Calculated properties

Task: estimate the HSE06+D3 result for CsSn2Br5 [I4/mcm, tetragonal].
Answer: volume of the conventional unit cell (32 atoms) 1045 Å³ and volume per atom 32.67 Å³

Q: What does DFT (PBEsol) give for Na4Sb4Se7S [R3m, rhombohedral]?
A: The unit cell volume (hexagonal axes) is 1198 Å³ and the number of formula units Z is 3.

Task: estimate the DFT (PBEsol) result for SiGe7 [P-43m].
Answer: volume of the conventional unit cell (8 atoms) 179.0 Å³

Task: estimate the PET-MAD-S 1.6 (machine-learned potential) result for Ga4AsN3 [Cm, monoclinic].
Answer: volume of the unit cell (16 atoms) 221.5 Å³

Q: What does DFT (PBEsol) give for Cs2PdH6 [Fm-3m]?
A: The volume of the conventional unit cell (Z = 4) is 699.1 Å³.

Task: estimate the DFT (r2SCAN) result for ReGe2 [C2/m].
Answer: unit cell volume (Z = 4) 193.1 Å³

Task: estimate the vdW-DF-cx result for MgHgSe2 [R-3m, rhombohedral].
Answer: volume of the unit cell (hexagonal axes) 268.4 Å³, number of formula units Z 3 and volume per atom 22.37 Å³

Q: What does r2SCAN+rVV10 give for SrY6ThON7 [P4/mmm, tetragonal]?
A: The conventional cell volume (Z = 1) is 243.7 Å³ and the volume per atom is 15.23 Å³.

Task: estimate the DFT (r2SCAN) result for YZr2Co3Sb2Te [P3m1, trigonal].
Answer: unit-cell volume (9 atoms) 173.4 Å³

Q: What does DFT (r2SCAN) give for K2Cd3PbSb4 [Cm, monoclinic]?
A: The cell volume (Z = 2) is 682.6 Å³.

Q: What does optB88-vdW give for ordered CdSe0.5Te0.5 [P3m1, trigonal]?
A: The unit cell volume (4 atoms) is 132.6 Å³ and the volume per atom is 33.14 Å³.

Q: What does r2SCAN+rVV10 give for Sn2TiSiO6 [R3]?
A: The unit cell volume (hexagonal axes, Z = 3) is 429.6 Å³.